crystal & space group & system & functional & result \\
\hline
monoclinic Rb3NpO4(OH)2·3H2O & C2/c & - & r2SCAN shifted to the HSE06 gap+SOC & photon energy hν at the 1 per micron onset of direct absorption 3.86 eV; calculated absorption threshold measured from the band-gap energy 0.40 eV; photon energy hν at the 10 per micron onset of direct absorption 4.80 eV; α at 589 nm (direct transitions only) 0.00 per μm; theoretical maximum power conversion efficiency of a 0.5 μm thick solar cell from direct absorption 0.3 % \\
tetragonal DyTiSi & P4/nmm & - & r2SCAN & ρλ along the worst axis 432 ×10⁻¹⁶ Ω m²; transport spin polarization Pt 10 % \\
HoIrF7 & P21 & - & r2SCAN & hole effective mass along [101] 21 m_e; hole effective mass along the b axis 26 m_e \\
tetragonal Ti2Pt2AlSb & I-42d & (001) facet, outermost layer 2 Pt, subsurface Ti2AlSb and, on the other side, outermost layer Ti2AlSb, subsurface 2 Pt & r2SCAN & average surface formation energy 2.17 J/m^2; mean surface stress (fxx + fyy)/2 (tension positive) 2.0 N/m \\
trigonal Au10Zn6Ga & P-31m & - & r2SCAN & nearest-neighbour Au–Zn distance 2.64 Å; nearest-neighbour Au–Ga distance 2.67 Å; NN Au–Au separation 2.74 Å \\
monoclinic C2H10AlN & P21/c & - & r2SCAN+rVV10 & number of electrons in occupied 2p states per C atom 3.2; centroid of the occupied C 2p PDOS (E_VBM = 0) -4.88 eV \\
cubanite (CuFe2S3) & Pnma & - & r2SCAN & formation enthalpy -0.56 eV per atom \\
spinel Lu2CdSe4 & - & - & r2SCAN+rVV10 & valence-band separation Ev1 − Ev2 0.00 eV \\
tetragonal PtAg3Au12 & P4/mmm & - & r2SCAN & ρλ along the worst axis 11.9 ×10⁻¹⁶ Ω m² \\
orthorhombic RhPd2PtGe2 & Pmc21 & - & r2SCAN & number of electrons in occupied 4d states per Rh atom 8.4; rhodium 4d band centre (filled states only, Fermi level at zero) -2.33 eV; number of electrons in occupied 4d states per Pd atom 9.3; palladium 4d band centre (filled states only, Fermi level at zero) -3.36 eV; number of electrons in occupied 5d states per Pt atom 9.0; platinum 5d band centre (filled states only, Fermi level at zero) -3.98 eV \\
orthorhombic AuSiTe & Pnma & - & r2SCAN+rVV10 & bare conduction-electron plasma energy Ep 3.74 eV; lowest bare plasma energy over all polarisations 1.35 eV; lowest plasmon frequency 16.12 eV; onset of interband transitions 0.54 eV; solar absorptance of an opaque sample 52 %; VLT (10 nm film) 43 % \\
VSe2O6 & P4cc & - & HSE06 & calculated band gap 3.36 eV \\
orthorhombic Al4ZrGeS10 & Amm2 & (100) in-plane biaxial strain of +0.5% & r2SCAN & directional harmonic mean hole mass ⟨1/mh*⟩⁻¹ 0.554 m_e; energy relative to the unstrained structure 0.385 meV per atom; mean biaxial stress (tension positive) 0.638 GPa \\
Eu4Cd2TlPb & P4/mmm & - & r2SCAN & number of electrons in occupied 6p states per Pb atom 3.0; lead 6p band centre (filled states only, Fermi level at zero) -1.56 eV \\
SrZrRh2 & P4/mmm & - & PET-OMat-S (machine-learned potential) & elastic stiffness c44 28.69 GPa; Poisson's ratio (Hill) 0.324; polycrystalline longitudinal sound velocity 4.303 km/s; speed of sound (shear waves, polycrystal) 2.197 km/s; ΘD (elastic) 267.1 K \\
tetragonal Cu2GaBSe4 & I-4 & hole carriers & r2SCAN+SOC & thermopower at 900 K for a doping level of 1e+18 cm⁻³ 734 uV/K; thermopower at 900 K for a doping level of 1e+19 cm⁻³ 539 uV/K; thermopower at 900 K for a doping level of 1e+20 cm⁻³ 345 uV/K; thermopower at 900 K for a doping level of 1e+21 cm⁻³ 170 uV/K \\